Calculated properties

Q: What does DFT (r2SCAN) give for a neutral Ca vacancy in CaMgRh2Ge2 (space group C2/m) (24-atom cell)?
A: The avg. 1NN radial relaxation around the defect (+ outward, − inward) is -0.018 Å and the greatest distance moved by any host atom is 0.085 Å.

Q: What does DFT (r2SCAN) give for a neutral Ru vacancy defect (site 1 of 3) in tetragonal Ti₃Ta₂NbRu₆ (space group I4mm) (24-site supercell)?
A: The avg. 1NN radial relaxation around the defect (+ outward, − inward) is -0.069 Å and the greatest distance moved by any host atom is 0.084 Å.

Task: estimate the DFT (r2SCAN) result for a neutral Zn antisite on the Ga site in hexagonal Hf₆ZnGa₂ (space group P6̄2m) (27-site supercell).
Answer: avg. 1NN radial relaxation around the defect (+ outward, − inward) 0.001 Å and greatest distance moved by any host atom 0.033 Å

Task: estimate the DFT (r2SCAN) result for a neutral Cu vacancy in ZrRhCuSi2 (space group I-4m2) (25-atom cell).
Answer: avg. 1NN radial relaxation around the defect (+ outward, − inward) -0.079 Å and greatest distance moved by any host atom 0.213 Å